1. C$_{12}$H$_{16}$O$_3$ (space group P$\bar{1}$): r²SCAN+rVV10 n-type DOS effective mass 8.9 m_e, effective density of states in the conduction band at 300 K 6.6e+20 cm⁻³, energy separation to the next conduction band 0.06 eV, hole mass 28 m_e, DOS effective mass m*$_{DOS}$ (holes) 15 m_e, effective density of states in the valence band at 300 K 1.5e+21 cm⁻³
2. BSeS (space group P$\bar{1}$): r²SCAN+rVV10 n-type DOS effective mass 5.2 m_e, effective density of states in the conduction band at 300 K 2.9e+20 cm⁻³, energy separation to the next conduction band 0.32 eV, hole mass 0.87 m_e, DOS effective mass m*$_{DOS}$ (holes) 1.6 m_e, effective density of states in the valence band at 300 K 5.3e+19 cm⁻³
3. AgNb(PO$_4$)$_2$ (space group C2/m): r²SCAN n-type DOS effective mass 2.3 m_e, effective density of states in the conduction band at 300 K 9e+19 cm⁻³, energy separation to the next conduction band 0.14 eV, hole mass 8.5 m_e, DOS effective mass m*$_{DOS}$ (holes) 13 m_e, effective density of states in the valence band at 300 K 1.2e+21 cm⁻³
4. Zn$_4$FeSe$_5$ (zinc iron selenide) (space group Cm): r²SCAN n-type DOS effective mass 8.8 m_e, effective density of states in the conduction band at 300 K 6.6e+20 cm⁻³, energy distance to the next-lowest conduction band with the same spin orientation 0.23 eV, hole mass 12 m_e, DOS effective mass m*$_{DOS}$ (holes) 7.8 m_e, effective density of states in the valence band at 300 K 5.5e+20 cm⁻³
5. C$_6$H$_{18}$I$_2$N$_2$ (space group P2$_1$/c): r²SCAN+rVV10 n-type DOS effective mass 1.0 m_e, effective density of states in the conduction band at 300 K 2.6e+19 cm⁻³, energy separation to the next conduction band 0.03 eV, hole mass 2.9 m_e, DOS effective mass m*$_{DOS}$ (holes) 4.6 m_e, effective density of states in the valence band at 300 K 2.5e+20 cm⁻³
6. PtGa2Br8 (space group C2/m): r²SCAN+rVV10 n-type DOS effective mass 9.6 m_e, effective density of states in the conduction band at 300 K 7.4e+20 cm⁻³, energy separation to the next conduction band 1.21 eV, hole mass 6.6 m_e, DOS effective mass m*$_{DOS}$ (holes) 10 m_e, effective density of states in the valence band at 300 K 8.2e+20 cm⁻³
7. FrAu$_2$As (francium gold arsenide) (space group Cmcm): r²SCAN+rVV10 n-type DOS effective mass 0.47 m_e, effective density of states in the conduction band at 300 K 8.1e+18 cm⁻³, energy separation to the next conduction band 0.13 eV, hole mass 0.63 m_e, DOS effective mass m*$_{DOS}$ (holes) 2.3 m_e, effective density of states in the valence band at 300 K 9e+19 cm⁻³
8. Ba2CoF6 (space group I4/mmm): r²SCAN+U n-type DOS effective mass 34 m_e, effective density of states in the conduction band at 300 K 4.9e+21 cm⁻³, energy distance to the next-lowest conduction band with the same spin orientation 0.96 eV, hole mass 36 m_e, DOS effective mass m*$_{DOS}$ (holes) 17 m_e, effective density of states in the valence band at 300 K 1.7e+21 cm⁻³
9. K$_2$MgWO$_2$(PO$_4$)$_2$ (space group P4$_1$2$_1$2): r²SCAN n-type DOS effective mass 13 m_e, effective density of states in the conduction band at 300 K 1.2e+21 cm⁻³, energy separation to the next conduction band 0.00 eV, hole mass 26 m_e, DOS effective mass m*$_{DOS}$ (holes) 14 m_e, effective density of states in the valence band at 300 K 1.4e+21 cm⁻³
10. TcK₂RbO₄ (space group #121): r²SCAN n-type DOS effective mass 2.0 m_e, effective density of states in the conduction band at 300 K 7.4e+19 cm⁻³, energy separation to the next conduction band 0.77 eV, hole mass 9.8 m_e, DOS effective mass m*$_{DOS}$ (holes) 14 m_e, effective density of states in the valence band at 300 K 1.3e+21 cm⁻³
11. Li2Rh2US6 (space group C2/m): r²SCAN n-type DOS effective mass 3.2 m_e, effective density of states in the conduction band at 300 K 1.4e+20 cm⁻³, energy distance to the next-lowest conduction band with the same spin orientation 0.29 eV, hole mass 11 m_e, DOS effective mass m*$_{DOS}$ (holes) 11 m_e, effective density of states in the valence band at 300 K 8.8e+20 cm⁻³
12. K$_6$Fe$_2$O$_5$ (potassium iron oxide) (space group Cm): r²SCAN+U n-type DOS effective mass 0.72 m_e, effective density of states in the conduction band at 300 K 1.5e+19 cm⁻³, energy distance to the next-lowest conduction band with the same spin orientation 0.86 eV, DOS effective mass m*$_{DOS}$ (holes) 17 m_e, effective density of states in the valence band at 300 K 1.8e+21 cm⁻³, VB1–VB2 splitting in the spin channel of the VBM 0.01 eV